Calculated properties

* Sr₄EuCl₁₀ (I4/mmm): r²SCAN+rVV10 calculated bandgap energy 1.58 eV
* C₁₄H₂₄Ge₂ (C2/m), 2 GPa: HSE06+D3 calculated bandgap energy 5.50 eV